NH4IO4 (space group I41/a), start: r²SCAN; G0W0 from r²SCAN; least direct gap by G0W0 from r2SCAN: 6.12 eV; excess of the least direct gap over the band gap by G0W0 from r2SCAN: 0.00 eV